Computed values

| Formula | Space group | Method | Result |
|---|---|---|---|
| manganese silicon telluride (Mn3Si2Te6) | P-31c, trigonal | r²SCAN+SOC | MAE per unit volume -0.86 MJ/m³; MCA energy -0.54 meV per magnetic atom; spin magnetization 0.19 T |
| Ca2Fe2Si2N | C2/m | r²SCAN+SOC | MAE per unit volume 0.53 MJ/m³ |
| MnGeF6 | P2_1/c, monoclinic | r²SCAN+SOC | MAE per unit volume 0.010 MJ/m³; MCA energy 0.0067 meV per magnetic atom |
| Fe3Rb5O6 | I-42d, tetragonal | r²SCAN+SOC | MAE per unit volume -0.52 MJ/m³; MCA energy -0.30 meV per magnetic atom; spin magnetization 0.13 T |